LaPt3Si (space group I4mm) by DFT-r2SCAN => CIELAB lightness L* 77, a* -4, CIE b* 5, CIELAB chroma C* 6
CaCu2Ge2Mg (space group P-3m1, No. 164) by DFT-r2SCAN => CIELAB lightness L* 66, a* -1, CIE b* -7, CIELAB chroma C* 7
In3Ni2Y2 (space group C2/m, No. 12) by DFT-r2SCAN => CIELAB lightness L* 78, a* 0.00, CIE b* 5, CIELAB chroma C* 5
AsC2InTa4 (space group P-6m2, No. 187) by DFT-r2SCAN => CIELAB lightness L* 75, a* -1, CIE b* 0.00, CIELAB chroma C* 1
Al4C5Zr2 (space group R-3m, No. 166) by DFT-r2SCAN => CIELAB lightness L* 66, a* 9, CIE b* 18, CIELAB chroma C* 21
Mg2Pt9Y (space group P4/mmm, No. 123) by DFT-r2SCAN => CIELAB lightness L* 81, a* -3, CIE b* -6, CIELAB chroma C* 7
GdRhSi2Tc (space group I-4m2, No. 119) by DFT-r2SCAN => CIELAB lightness L* 75, a* 2, CIE b* 5, CIELAB chroma C* 6
SnAs2Po4 (space group R-3m) by r²SCAN+rVV10 => CIELAB lightness L* 95, a* 0.00, CIE b* 0.00, CIELAB chroma C* 0.00
SbTe (space group Imm2, No. 44) by r²SCAN+rVV10 => CIELAB lightness L* 80, a* 3, CIE b* -3, CIELAB chroma C* 4
Ag5Sb (space group Amm2, No. 38) by DFT-r2SCAN => CIELAB lightness L* 88, a* 0.00, CIE b* 5, CIELAB chroma C* 5
IrPdZn4 (space group C2/m, No. 12) by DFT-r2SCAN => CIELAB lightness L* 79, a* 2, CIE b* 8, CIELAB chroma C* 8
CrMnNb2 (space group P4/mmm, No. 123) by DFT-r2SCAN => CIELAB lightness L* 82, a* -2, CIE b* 0.00, CIELAB chroma C* 2